Calculated properties

crystal, symmetry, system, functional, remark, result
ZnBeTe2, I-42d, temperature: 300, r²SCAN+rVV10, -, "κ_L along the highest-κ direction at 300 K (r2SCAN, BTE) 17.17 W/(m K); isotropic average of the lattice thermal conductivity tensor at 300 K without isotopic disorder (phonon Boltzmann equation, r2SCAN meta-GGA) 17.73 W/(m K); four-phonon contribution to the total scattering rate of heat-carrying phonons at 300 K (BTE, r2SCAN) 9.6 %; phonon MFP at 50% of cumulative κ_L at 300 K from the Boltzmann transport equation with r2SCAN 201.8 nm; κ_L along a at 300 K (BTE, r2SCAN) 17.17 W/(m K); component of the lattice thermal conductivity tensor along b at 300 K (DFT-r2SCAN, BTE) 17.17 W/(m K)"
SrIr6Si4, P-6m2, -, DFT (r2SCAN), -, heat of formation -0.77 eV per atom
Mg4In5Sn, P4/mmm, -, DFT (r2SCAN), -, ε_2 at 0.5 eV excluding the intraband (Drude) term 124; ε_2 at 0.75 eV excluding the intraband (Drude) term 66; ε_2 at 1 eV excluding the intraband (Drude) term 73; ε_2 at 1.25 eV excluding the intraband (Drude) term 54; ε_2 at 1.5 eV excluding the intraband (Drude) term 39; ε_2 at 2 eV excluding the intraband (Drude) term 14
V3Pt5, Cmmm, -, DFT (PBEsol), -, aggregate shear-wave velocity V_S 2.840 km s⁻¹; Debye temperature from elastic constants 390.1 K
Ti3Mg on amorphous ZrO2, -, -, DFT (r2SCAN), a learned potential made the glass; this method failed a lab check: effective work function on HfO₂, effective workfunction Φ_eff 3.610 eV
Pb5ZrTi4O15 (PZT 20/80), Cmm2, aluminum on the zirconium site, r²SCAN with HSE06 band edges, further charges may be stable, charge-state transition level (0/−) referenced to the VBM 0.15 eV; charge-state transition level (0/−) under the CBM 3.05 eV
Ba2Sr3CaS6, C2/m, -, r²SCAN+rVV10, -, shear modulus 32.4 GPa; Young modulus 80.5 GPa; Poisson's ratio ν 0.24; D_calc 3.76 g/cm^3; K 52.0 GPa; universal anisotropy index A^U 0.65
Cu2ZrSeS2, C2/m, -, DFT (r2SCAN), -, E_above_hull 2 meV atom⁻¹; cohesion energy 4.64 eV per atom; D_calc 4.96 g/cm^3